When CsV$_{3}$F$_{9}$ in P6/mmm, no. 191 is calculated with DFT-HSE06, the largest magnitude of the magnetisation integrated over one V-centred atomic sphere is 1.79 μB.